Simulation summary

When PdAu4In2 [I4/mmm] is calculated with r2SCAN meta-GGA, the root-mean-square Fermi velocity is 10.57 10⁵ m/s, the plasma frequency along a is 7.59 eV, the plasma frequency along b is 7.59 eV and the plasma frequency along c is 4.37 eV.